Zr3Pt2S7Se3 (space group P3m1, trigonal) by rev-vdW-DF2 → unit cell volume (15 atoms) 324.9 Å³